DFT results

1. RbZr<sub>3</sub>C<sub>2</sub>O<sub>2</sub> (R-3m): r²SCAN density 6.07 g/cm³, energy above competing phases 22 meV/atom, cohesive energy 6.73 eV/atom, states at Fermi level 0.11 per eV per atom
2. In<sub>3</sub>Sb<sub>2</sub>As (P3m1): GGA-PBEsol density 5.665 g/cm³, mean distance to the nearest neighbour 2.726 Å, lattice constant a 4.507 Å, lattice constant c 11.04 Å, mean distance from the Sb site to its 4 nearest neighbours 2.795 Å